Simulation summary

Zr10In3Sb3 [No. 189]; DFT-r2SCAN; energy above hull 4 meV/atom; cohesive energy 5.09 eV/atom; states at Fermi level 0.48 per eV per atom; unenhanced Sommerfeld coefficient 18.1 mJ/(mol K²); density 7.42 g/cm³; formation energy with spin-orbit coupling -0.610 eV/atom
YAu4In [No. 123]; DFT-r2SCAN; energy above hull 90 meV/atom; cohesive energy 3.88 eV/atom; states at Fermi level 0.37 per eV per atom; unenhanced Sommerfeld coefficient 5.22 mJ/(mol K²); density 13.57 g/cm³; formation energy with spin-orbit coupling -0.510 eV/atom